Calculated properties

* Sr2AuSi (space group Amm2): rev-vdW-DF2 volume of the conventional unit cell 231.2 Å³, number of atoms in the cell 8